DFT results

When Ni6SnSi (P4/mmm) is calculated with r²SCAN, the field gradient Vzz (Sn) is 3.54 ×10²¹ V/m², the field gradient's asymmetry (Sn) is 0.00, the field gradient Vzz (Si) is -0.62 ×10²¹ V/m² and the field gradient's asymmetry (Si) is 0.00.